| crystal | symmetry | functional | result |
|---|---|---|---|
| Hf1 O8 Si2 Zr1 | No. 6 | SevenNet-l3i5 (machine-learned potential) | volume of the unit cell 131.8 Å³; number of formula units Z 1 |
| Ru1 Zn7 | No. 225 | GGA-PBEsol | volume of the unit cell 435.3 Å³; number of formula units Z 4 |
| Ca3 Cu6 Si2 | No. 229 | r2SCAN meta-GGA | volume of the unit cell 728.6 Å³; number of formula units Z 4; volume per atom 16.56 Å³ |
| Co1 Ir1 O6 Pb1 | No. 149 | GGA-PBEsol | volume of the unit cell 109.1 Å³; number of atoms in the cell 9; volume per atom 12.12 Å³ |
| antifluorite magnesium silicide | - | LAK | volume of the unit cell 251.7 Å³; number of atoms in the cell 12 |
| Zr6CBi | R-3 | r2SCAN meta-GGA | volume of the unit cell (hexagonal axes) 514.1 Å³; number of formula units Z 3 |
| Al6 As2 P1 Sb3 | No. 156 | PET-OMat-S (machine-learned potential) | volume of the unit cell (Z = 1) 315.5 Å³ |
| LiAg2In3O6 | C2/m | GGA-PBEsol | volume of the unit cell (Z = 2) 345.1 Å³ |
| barium zirconium selenide (BaZrSe3) | No. 140 | GGA-PBEsol | volume of the unit cell 548.3 Å³; number of atoms in the cell 20 |
| Ba2 Cd4 Cu1 Ir1 | No. 38 | PET-MAD-S 1.6 (machine-learned potential) | volume of the unit cell (Z = 2) 409.6 Å³ |
| epsilon-Fe2N-type ditungsten carbide | - | r2SCAN meta-GGA | volume of the unit cell (Z = 3) 112.2 Å³; volume per atom 12.47 Å³ |
| LaCrGeO5 | Pbam | r2SCAN+U | volume of the unit cell (32 atoms) 382.7 Å³; volume per atom 11.96 Å³ |